Computed values

AgAlSi₂As₄ (I4̄) / r2SCAN / cell volume per atom: 22.3 Å^3/atom
Hf₂RhZn (P4/mmm) / r2SCAN / mean interband ε″ (800–2500 nm): 33
ZnHfN2 (I41/amd) / HSE06 / electronic dielectric constant: 7.79 / RI: 2.79 / birefringence Δn: 0.055 / reflectivity below the band gap: 0.223 / αe: 7.51 Å³ per formula unit
Sc₄CP₂ (I4/mmm) / r2SCAN / cell volume per atom: 17.8 Å^3/atom
Mg₄Pt₅In (P4/mmm) / r2SCAN / (ρλ)_max (worst transport axis): 14.5 ×10⁻¹⁶ Ω m²
γ-PbGe₄O₉, electrons / HSE06+SOC / S at carrier concentration 1e+18 cm⁻³ and T = 300 K: -639 μV/K / S at carrier concentration 1e+19 cm⁻³ and T = 300 K: -442 μV/K / S at carrier concentration 1e+20 cm⁻³ and T = 300 K: -250 μV/K / S at carrier concentration 1e+21 cm⁻³ and T = 300 K: -92 μV/K
MoO3 (R3c), electrons / HSE06+SOC / maximum S²σ/τ at 300 K: 19 ×10¹⁰ W/(m K² s) / maximum S²σ/τ at 600 K: 53 ×10¹⁰ W/(m K² s) / maximum S²σ/τ at 900 K: 74 ×10¹⁰ W/(m K² s)
Ga₅AlAs₂Sb₄ (P3m1) / PBEsol / lowest zone-centre optic mode frequency (negative when imaginary): 30.30 cm^-1
Ba3ZnP2O (P4/mmm), at 4.5 GPa / HSE06 / cell volume per atom: 28.4 Å^3/atom
C10H17N7O2 (P-1) / r2SCAN+rVV10 / mean C Bader volume: 8.3 Å^3 / mean H Bader volume: 6.2 Å^3 / mean O Bader volume: 15.7 Å^3 / mean N Bader volume: 12.3 Å^3
Ba₃CaRh₂O₉ (C2/c) / r2SCAN / mean Ba Bader volume: 23.2 Å^3 / mean Ca Bader volume: 10.4 Å^3 / mean Rh Bader volume: 9.9 Å^3 / mean O Bader volume: 13.3 Å^3
CaPtGe₂ (Cmcm) / r2SCAN / C44: 47.4 GPa / C55: 46.1 GPa / C66: 14.0 GPa
TaWMo₂ (P4/mmm) / r2SCAN / optical dielectric constant (real part, 633 nm): -2.9 / imaginary part of the dielectric function at 633 nm: 22
ordered Cs₁.₅K₀.₅Te (P4̄m2) / r2SCAN+rVV10 / in-plane (ab) electron effective mass: 0.33 m_0 / me*[001]: 0.34 m_0
AuAsO₃ (C2/m), at 300 K / r2SCAN / grain-interior phonon thermal conductivity parallel to a at 100 nm grain size: 11 W m⁻¹ K⁻¹ / intragranular κ_lat along the b axis (grain size 100 nm): 9.0 W m⁻¹ K⁻¹ / c-axis κph within one 100 nm crystallite: 9.7 W m⁻¹ K⁻¹
La₆RhPt₅ (C2/m) / r2SCAN / electronic density of states N(EF) with SO coupling: 0.49 per eV per atom / cohesive energy with SOC: 5.60 eV atom⁻¹
Na₂Mg₂NiH₆ (Pnma) / r2SCAN / electron effective mass: 0.61 m_0
cubic indium antimonide (100) on tetragonal HgCdTe₂(001) [zincblende (100)] / r2SCAN+rVV10 with HSE06 band edges (remark: not checked against measurements) / barrier height for holes going from InSb to HgCdTe₂: 0.21 eV / barrier height for electrons going from HgCdTe₂ to InSb: -0.13 eV
La₂YRu (Cmcm) / r2SCAN / bare Drude plasma energy: 2.86 eV / minimum unscreened plasma energy over polarizations: 1.92 eV / first (lowest) plasmon energy: 10.63 eV / solar-weighted absorptance of an optically thick sample: 40 % / daylight transmittance of a 10 nm film: 21 % / hyperbolic bandwidth: 0.00 eV
AgZnGaS₃ (Cm), at 600 K / r2SCAN / third-order anharmonic force in classically sampled thermal configurations as a percent of the harmonic force: 29 / Γ_4ph as a percentage of Γ_total for heat-carrying phonons: 40 / Wigner coherence term as a percentage of total κL: 12
Li₃MnSiO₄(CO₃) (P2₁/m) / r2SCAN+U / hole effective mass along the c axis: 8.2 m_0
Sc₃MgFeCo (R3m), no spin / r2SCAN / density: 4.24 g/cc / cohesive energy Ec: 3.70 eV atom⁻¹ / total density of states (TDOS) at EF: 0.853 per eV per atom
RbSrCl₃ (Pnma) / r2SCAN and r2SCAN+rVV10 / highest longitudinal-optic (LO) polar mode frequency: 262 cm^-1
PbSnO₃ (R3m) / r2SCAN (remark: doubtful: two programs disagree under PBEsol) / static dielectric constant κ: 51.6 [lab value: PbSnO3 (phase not stated): static permittivity 12 (ceramic, 293 K, at 1 MHz)]